{"compound": "Mn3Co4Al", "space_group": "I4/mmm", "method": "r2SCAN, harmonic, at constant volume", "C_V(298 K) from r2SCAN harmonic phonons [J/(mol K)]": 176.8}
{"compound": "KAlTe2", "space_group": "I4/mcm", "method": "r2SCAN, harmonic, at constant volume", "C_V(298 K) from r2SCAN harmonic phonons [J/(mol K)]": 94.8}
{"compound": "Ac4N3", "space_group": "R-3m", "method": "r2SCAN+rVV10, harmonic, at constant volume", "C_V(298 K) from r2SCAN harmonic phonons [J/(mol K)]": 162.4}
{"compound": "Zr4Ta4N11", "space_group": "C2/m", "method": "r2SCAN, harmonic, at constant volume", "C_V(298 K) from r2SCAN harmonic phonons [J/(mol K)]": 350}
{"compound": "Ra2ZrS4", "space_group": "I4/mmm", "method": "r2SCAN+rVV10, harmonic, at constant volume", "C_V(298 K) from r2SCAN harmonic phonons [J/(mol K)]": 163.8}
{"compound": "digallium pentatelluride (Ga2Te5)", "space_group": "I4/m", "method": "r2SCAN+rVV10, harmonic, at constant volume", "C_V(298 K) from r2SCAN harmonic phonons [J/(mol K)]": 168.7}
{"compound": "Ac3Pt8Au", "space_group": "R3m", "method": "r2SCAN, harmonic, at constant volume", "C_V(298 K) from r2SCAN harmonic phonons [J/(mol K)]": 294}
{"compound": "B2 TmAu", "method": "r2SCAN, harmonic, at constant volume", "C_V(298 K) from r2SCAN harmonic phonons [J/(mol K)]": 49.4}
{"compound": "HgGa4Sb4Te", "space_group": "R3m", "method": "r2SCAN, harmonic, at constant volume", "C_V(298 K) from r2SCAN harmonic phonons [J/(mol K)]": 239}
{"compound": "TbTe", "space_group": "Fm-3m", "system": "element: Te", "method": "r2SCAN+rVV10, harmonic, at constant volume", "C_V(298 K) from r2SCAN harmonic phonons [J/(mol K)]": 48.8}
{"compound": "ZnAlON", "space_group": "Pmc2_1", "method": "r2SCAN, harmonic, at constant volume", "C_V(298 K) from r2SCAN harmonic phonons [J/(mol K)]": 69.6}
{"compound": "BaLaScZrO6", "space_group": "C2/m", "method": "r2SCAN, harmonic, at constant volume", "C_V(298 K) from r2SCAN harmonic phonons [J/(mol K)]": 205}
{"compound": "ZnSc4N3", "space_group": "P63/mmc", "method": "r2SCAN, harmonic, at constant volume", "C_V(298 K) from r2SCAN harmonic phonons [J/(mol K)]": 160.0}
{"compound": "melilite-type Sr2ZnGe2OS6", "method": "r2SCAN+rVV10, harmonic, at constant volume", "C_V(298 K) from r2SCAN harmonic phonons [J/(mol K)]": 264}
{"compound": "TiTa2C2", "space_group": "C2/c", "method": "r2SCAN, harmonic, at constant volume", "C_V(298 K) from r2SCAN harmonic phonons [J/(mol K)]": 93.5}
{"compound": "Sc3Cu3Sb4", "space_group": "I-43d", "method": "r2SCAN, harmonic, at constant volume", "C_V(298 K) from r2SCAN harmonic phonons [J/(mol K)]": 238}
{"compound": "Ti3TaN4", "space_group": "Pm-3m", "method": "r2SCAN, harmonic, at constant volume", "C_V(298 K) from r2SCAN harmonic phonons [J/(mol K)]": 151.2}
{"compound": "La3AgGeS7", "space_group": "P6_3", "system": "element: Ag", "method": "r2SCAN, harmonic, at constant volume", "C_V(298 K) from r2SCAN harmonic phonons [J/(mol K)]": 276}
{"compound": "Ca3ReN3", "space_group": "Cmcm", "method": "r2SCAN, harmonic, at constant volume", "C_V(298 K) from r2SCAN harmonic phonons [J/(mol K)]": 144.2}
{"compound": "Cs2Zr9Ru12Al5Sb2", "space_group": "P-4m2", "system": "element: Cs", "method": "r2SCAN, harmonic, at constant volume", "C_V(298 K) from r2SCAN harmonic phonons [J/(mol K)]": 702}
{"compound": "DyAl3", "space_group": "P6_3/mmc", "method": "r2SCAN, harmonic, at constant volume", "C_V(298 K) from r2SCAN harmonic phonons [J/(mol K)]": 90.8}
{"compound": "Os4Te3Se5", "space_group": "P1", "method": "r2SCAN+rVV10, harmonic, at constant volume", "C_V(298 K) from r2SCAN harmonic phonons [J/(mol K)]": 280}
{"compound": "B20 RhGe", "space_group": "P213", "method": "r2SCAN, harmonic, at constant volume", "C_V(298 K) from r2SCAN harmonic phonons [J/(mol K)]": 47.0}
{"compound": "LuTaN2", "space_group": "P6_3/mmc", "method": "r2SCAN, harmonic, at constant volume", "C_V(298 K) from r2SCAN harmonic phonons [J/(mol K)]": 75.6}
{"compound": "AgIn2SbTe2", "space_group": "I-4m2", "method": "r2SCAN, harmonic, at constant volume", "C_V(298 K) from r2SCAN harmonic phonons [J/(mol K)]": 145.8}
{"compound": "K2MgGeTe4", "space_group": "I-42m", "system": "element: K", "method": "r2SCAN+rVV10, harmonic, at constant volume", "C_V(298 K) from r2SCAN harmonic phonons [J/(mol K)]": 192.8}
{"compound": "Sc3Ge7", "space_group": "Cmmm", "method": "r2SCAN, harmonic, at constant volume", "C_V(298 K) from r2SCAN harmonic phonons [J/(mol K)]": 237}
{"compound": "Mg3B4O", "space_group": "R-3m", "method": "r2SCAN+rVV10, harmonic, at constant volume", "C_V(298 K) from r2SCAN harmonic phonons [J/(mol K)]": 132.8}
{"compound": "strontium digermanide (SrGe2)", "space_group": "P-3m1", "method": "r2SCAN, harmonic, at constant volume", "C_V(298 K) from r2SCAN harmonic phonons [J/(mol K)]": 71.7}
{"compound": "TaCu3", "space_group": "P4/nmm", "method": "r2SCAN, harmonic, at constant volume", "C_V(298 K) from r2SCAN harmonic phonons [J/(mol K)]": 94.8}
{"compound": "Ta3RhGe2C", "space_group": "Fd-3m", "method": "r2SCAN, harmonic, at constant volume", "C_V(298 K) from r2SCAN harmonic phonons [J/(mol K)]": 154.0}
{"compound": "alpha-triphosphorus pentanitride (P3N5)", "space_group": "C2/c", "measured": "P3N5 (phase not stated): heat capacity 149 J/(mol K) (298 K)", "method": "r2SCAN, harmonic, at constant volume", "C_V(298 K) from r2SCAN harmonic phonons [J/(mol K)]": 107.2}